First-principles data

formula & space group & method & result \\
\hline
SrCaMg$_8$Ge$_6$ & I4/mmm, no. 139 & PET-OMAD-S (machine-learned potential) & unit cell volume (32 atoms) 704.3 Å³ \\
In$_4$BiSb$_3$ & I4mm, no. 107 & LDA & cell volume V 439.0 Å³; number of atoms in the cell 16; volume per atom 27.44 Å³ \\